formula	space group	theory	result
MnFeAl₂	Fm-3m	PET-OMat-S (machine-learned potential)	unit cell volume 196.7 Å³; number of atoms in the cell 16
Ni₂CuAuTe₈	C2/m	rev-vdW-DF2	unit cell volume 575.0 Å³; number of formula units Z 2
Sr₄O₃F₂	C2/m	r²SCAN	unit cell volume 340.7 Å³; number of formula units Z 2
TiSn₂Se₃S₃	R3	rev-vdW-DF2	unit cell volume (hexagonal axes, 27 atoms) 641.4 Å³; volume per atom 23.75 Å³
GdMg₂Ir	Cmcm	r2SCAN+rVV10	unit cell volume (16 atoms) 342.4 Å³
Al₃In₂N₃Sb₂	Cm	GGA-PBE	unit cell volume (Z = 2) 384.7 Å³
ZnBeTe₂	P-4m2	r2SCAN+rVV10	unit cell volume 100.8 Å³; number of atoms in the cell 4
YSc₂Zr₂N₅	R3m	r²SCAN	unit cell volume (hexagonal axes) 367.5 Å³; number of atoms in the cell 30; volume per atom 12.25 Å³